Calculated properties

## ScRuCoP2 [I-4m2, no. 119]
r2SCAN results
volume of the unit cell: 135.9 Å³
number of formula units Z: 2